PET-OMat, on slabs that it relaxed and DFT didn't run on UReB4 [P2/m] finished: area-weighted surface energy ⟨γ⟩ from the Wulff construction (MLIP-relaxed slabs, no DFT relaxation) = 2.01 J/m², fraction of the equilibrium crystal shape covered by its dominant {hkl} family, from slabs relaxed only with a machine-learning potential = 28 %, flatness of the Wulff construction from ML-relaxed slabs without DFT relaxation = 1, equilibrium morphology elongation from slabs optimized solely with a machine-learned force field = 1.05, sphericity of the equilibrium crystal shape (MLIP-only slab relaxation) = 0.93